Computed values

r2SCAN with spin–orbit coupling gives Fe4TiY in #216 a spin-only saturation magnetization μ₀M_s of 0.89 T.
r2SCAN with spin–orbit coupling predicts that Ni3Co2La in #65 has a spin-only saturation magnetization μ₀M_s of 0.59 T.